L12 Ni3Pd, double counting: fixed, kelvin: 600
functional: PBEsol+DMFT at 600 K with a fixed double counting
magnetic ions' share of the states at the poorer edge of the gap by DMFT, taken as 0 if there is no gap or a wide band sets it: 0.0 %

Be1 Mn1 O2 (No. 33), double counting: following, kelvin: 600
functional: PBEsol+DMFT at 600 K
magnetic ions' share of the states at the poorer edge of the gap by DMFT, taken as 0 if there is no gap or a wide band sets it: 0.0 %

B2 MnNi (No. 221), double counting: fixed, kelvin: 1200
functional: PBEsol+DMFT at 1200 K with a fixed double counting
magnetic ions' share of the states at the poorer edge of the gap by DMFT, taken as 0 if there is no gap or a wide band sets it: 0.0 %

BaCrCl4 (I4/mcm), double counting: following, kelvin: 600
functional: PBEsol+DMFT at 600 K
magnetic ions' share of the states at the poorer edge of the gap by DMFT, taken as 0 if there is no gap or a wide band sets it: 73 %
mean lasting moment of the Cr atoms by DMFT: 4.0 μB

LaCoNi4 (Cmmm), double counting: fixed, kelvin: 600
functional: PBEsol+DMFT at 600 K with a fixed double counting
magnetic ions' share of the states at the poorer edge of the gap by DMFT, taken as 0 if there is no gap or a wide band sets it: 0.0 %

Mn1 O3 Tc1 (No. 161), j: 0.3, double counting: following, kelvin: 600
functional: PBEsol+DMFT at 600 K with J = 0.3 eV
magnetic ions' share of the states at the poorer edge of the gap by DMFT, taken as 0 if there is no gap or a wide band sets it: 60 %

Co6 La1 Ni4 Y1 (No. 191), double counting: fixed, kelvin: 600
functional: PBEsol+DMFT at 600 K with a fixed double counting
magnetic ions' share of the states at the poorer edge of the gap by DMFT, taken as 0 if there is no gap or a wide band sets it: 0.0 %

Al3 Co2 F15 (No. 3), double counting: following, kelvin: 600
functional: PBEsol+DMFT at 600 K
magnetic ions' share of the states at the poorer edge of the gap by DMFT, taken as 0 if there is no gap or a wide band sets it: 93 %